| formula | symmetry | system | functional | min. optical phonon freq. at Γ (imag. as negative) [1/cm] |
|---|---|---|---|---|
| cinnabar-type CdTe | P3_121 | uniaxial strain ∥ [1-100]: +0.5% | PET-MAD-S 1.6+D3(BJ) (machine-learned potential) | 23.63 |
| cubic Laves phase NbCr2 | - | uniaxial strain ∥ [001]: -1.6% | r²SCAN | 195.4 |